- PdNiTe4 in #10: r²SCAN+rVV10 Im ε_inter at ħω = 3 eV 7.6, Im ε_inter at ħω = 5 eV 4.1